## SnRbI₃ in Pm-3m
GGA-PBE results
volume of the conventional unit cell: 248.0 Å³
number of atoms in the cell: 5

## Ga₃CuLa in I4mm
r2SCAN meta-GGA results
conventional cell volume (10 atoms): 190.5 Å³

## TaTi in Cmmm
rev-vdW-DF2 results
unit cell volume: 69.60 Å³
number of atoms in the cell: 4

## Mg₂SSe in R-3m
GGA-PBEsol results
unit-cell volume (hexagonal axes): 225.5 Å³
number of formula units Z: 3

## InTa₂C in P6₃/mmc
SevenNet-0 (machine-learned potential) results
volume of the conventional unit cell: 126.8 Å³
number of atoms in the cell: 8

## MoZr₃N₄ in P-6m2
GGA-PBE results
unit-cell volume: 92.45 Å³
number of atoms in the cell: 8

## Sr₂ZnSbBi in Cmc2₁
r2SCAN meta-GGA results
unit cell volume: 660.9 Å³
number of atoms in the cell: 20

## TiHf₂O in Cc
MACE-MPA-0 (machine-learned potential) results
volume of the unit cell (16 atoms): 257.7 Å³

## RuIr3Pt2Ni2Si8 in Cm
PET-OMat-S (machine-learned potential) results
cell volume V (Z = 2): 430.8 Å³

## GaAu₂BaGe in P4/nmm
r2SCAN meta-GGA results
unit cell volume: 228.8 Å³
number of atoms in the cell: 10

## Zn₂CdMgSe₄ in I-42m
r2SCAN+rVV10 results
unit cell volume: 395.4 Å³
number of formula units Z: 2

## PbF₃ in R-3
r2SCAN meta-GGA results
unit-cell volume (hexagonal axes): 437.5 Å³
number of atoms in the cell: 24
volume per atom: 18.23 Å³

## Na2BrF in P4/mmm
r2SCAN meta-GGA results
volume of the conventional unit cell (Z = 1): 81.93 Å³

## C₄H₁₆Cl₆N₂Pt in Immm
MACE-MPA-0+D3(BJ) (machine-learned potential) results
unit cell volume (58 atoms): 787.9 Å³

## Cd4HgO5 in C2/m
AM05 results
volume of the conventional unit cell: 265.8 Å³
number of formula units Z: 2
volume per atom: 13.29 Å³

## ScGaSrS₄ in P4/nbm
HSE06 hybrid DFT results
conventional cell volume: 350.6 Å³
number of formula units Z: 2
volume per atom: 25.04 Å³

## AgCuPd₆Fe₂ in Cm
EAM (force field) results
volume of the conventional unit cell: 282.6 Å³
number of atoms in the cell: 20

## InCaLiF₆ in P3
HSE06 hybrid DFT results
volume of the unit cell: 99.74 Å³
number of atoms in the cell: 9
volume per atom: 11.08 Å³

## PdPtSi₂ in Pmc2₁
PET-OMat-S (machine-learned potential) results
cell volume: 121.7 Å³
number of atoms in the cell: 8

## Pd₂NiLa₃Mg₃ in P-62m
r2SCAN+rVV10 results
conventional cell volume (Z = 1): 208.8 Å³

## Cu2CdSiSSe3 in Cm
PBE0 results
cell volume V (Z = 2): 348.9 Å³

## Cu2ZnTiSe4 in I-42m
GGA-PBEsol results
conventional cell volume (16 atoms): 344.2 Å³

## Ga₂Hf₂N in P-1
r2SCAN meta-GGA results
conventional cell volume: 628.4 Å³
number of formula units Z: 8

## A15 V3Sn in Pm-3n
PET-OMat-S (machine-learned potential) results
conventional cell volume (Z = 2): 122.3 Å³

## FeCs₃Br₅ in I4/mcm
GGA-PBE results
unit cell volume (36 atoms): 1515 Å³
volume per atom: 42.08 Å³

## Co₂Sc₂GeSi in P4mm
r2SCAN meta-GGA results
conventional cell volume: 92.32 Å³
number of formula units Z: 1
volume per atom: 15.39 Å³

## Mo₂W₂Si₇Ge in I4mm
PET-MAD-S 1.6 (machine-learned potential) results
volume of the conventional unit cell (24 atoms): 324.4 Å³
volume per atom: 13.51 Å³

## W2Co2Ni3 in Cmmm
r2SCAN meta-GGA results
volume of the unit cell: 171.6 Å³
number of formula units Z: 2
volume per atom: 12.26 Å³

## SiP2O7 in P21
r2SCAN meta-GGA results
unit-cell volume: 221.4 Å³
number of formula units Z: 2
volume per atom: 11.07 Å³

## Li₂Sr₂PBi in P-6m2
HSE06 hybrid DFT results
cell volume (Z = 1): 154.4 Å³
volume per atom: 25.73 Å³

## Au₆MgBa₂Si in R-3m
PET-OMAD-S (machine-learned potential) results
cell volume V (hexagonal axes): 716.0 Å³
number of atoms in the cell: 30
volume per atom: 23.87 Å³

## half-Heusler PtMnSb
r2SCAN meta-GGA results
volume of the unit cell: 239.5 Å³
number of atoms in the cell: 12